First-principles data

A15 Nb3Ga by MACE-MPA-0 (machine-learned potential) → unit cell volume (Z = 2) 138.3 Å³
YRhAu2 (I4/mmm, #139) by r2SCAN meta-GGA → volume of the conventional unit cell (8 atoms) 145.3 Å³
Hf2N2Te (I4/mmm, #139) by r2SCAN+rVV10 → unit cell volume (10 atoms) 169.5 Å³
NbMoPtNi (Pmmm, #47) by r2SCAN meta-GGA → volume of the conventional unit cell 58.56 Å³, number of formula units Z 1
SiSO4 (P21, #4) by r2SCAN+rVV10 → conventional cell volume (Z = 8) 755.0 Å³
RhPt5 (P-3m1) by r2SCAN meta-GGA → cell volume V 180.6 Å³, number of atoms in the cell 12
NbRuIrCo (Pmmm, #47) by r2SCAN meta-GGA → volume of the conventional unit cell (Z = 1) 55.14 Å³
marcasite-type ruthenium diarsenide (Pnnm, #58) by r2SCAN+rVV10 → conventional cell volume 100.3 Å³, number of formula units Z 2, volume per atom 16.71 Å³
Zn4GeO6 (I-42d) by HSE06 hybrid DFT → unit cell volume 557.0 Å³, number of formula units Z 4
Ho5Si3C (P63/mcm, #193) by r2SCAN meta-GGA → cell volume V (Z = 2) 388.6 Å³
CsRbSnI4 (I4mm, #107) by r2SCAN+rVV10 → volume of the conventional unit cell 695.7 Å³, number of formula units Z 2
CoNi5 (P-6m2, #187) by r2SCAN meta-GGA → cell volume (Z = 1) 63.42 Å³
In2ZnSiTe4 (I-42m) by HSE06 hybrid DFT → unit-cell volume (16 atoms) 486.7 Å³
TaO(PO4) (Pnma) by r2SCAN meta-GGA → unit cell volume 355.9 Å³, number of formula units Z 4
CdZnSeTe (R3m, #160) by PBEsol+D3(BJ) → unit cell volume (hexagonal axes) 324.0 Å³, number of atoms in the cell 12
K2PtAs2 (Cmmm) by r2SCAN+rVV10 → unit cell volume 270.8 Å³, number of formula units Z 2
SrPdCu (Imma, #74) by r2SCAN meta-GGA → unit cell volume 232.9 Å³, number of atoms in the cell 12
CsRhAuAs (P4/nmm, #129) by DFT (PBE) → cell volume (8 atoms) 218.1 Å³
LaAsS3 (Pna21, #33) by r2SCAN meta-GGA → unit cell volume (Z = 4) 479.0 Å³
InGaAsSb (R3m, #160) by r2SCAN meta-GGA → conventional cell volume (hexagonal axes) 347.1 Å³, number of formula units Z 3
Rb3GaSe3 (C2/m, #12) by r2SCAN+rVV10 → unit cell volume 970.2 Å³, number of formula units Z 4
Ni2HgSi (P4/mmm, #123) by SevenNet-l3i5 (machine-learned potential) → cell volume V 53.85 Å³, number of formula units Z 1
BaPdInSn (R3m) by DFT (PBEsol) → conventional cell volume (hexagonal axes, Z = 3) 341.1 Å³
Ni2MnF6 (P42/mnm) by r2SCAN+U+rVV10 → unit cell volume (18 atoms) 210.4 Å³
Y3Sc2Sn3 (P63/mcm, #193) by r2SCAN meta-GGA → volume of the unit cell (16 atoms) 420.6 Å³
cubic Laves phase ZrIr2 by DFT (PBEsol) → unit cell volume (Z = 8) 397.1 Å³
Tl3Mg (P63/mmc) by DFT-LDA → unit cell volume (8 atoms) 201.6 Å³
Cu2CdSiS3Se (Cm) by MACE-MPA-0 (machine-learned potential) → conventional cell volume 328.1 Å³, number of formula units Z 2, volume per atom 20.51 Å³
1T-tantalum diselenide (P-3m1, #164) by rev-vdW-DF2 → cell volume V (3 atoms) 65.34 Å³, volume per atom 21.78 Å³
FePTe (P21/c, #14) by r2SCAN meta-GGA → cell volume V 199.0 Å³, number of atoms in the cell 12, volume per atom 16.58 Å³
Mn2CoNi (Imm2, #44) by r2SCAN meta-GGA → unit cell volume (Z = 2) 96.96 Å³, volume per atom 12.12 Å³
YGaN2 (R-3m) by DFT (PBE) → cell volume (hexagonal axes, 12 atoms) 146.5 Å³, volume per atom 12.21 Å³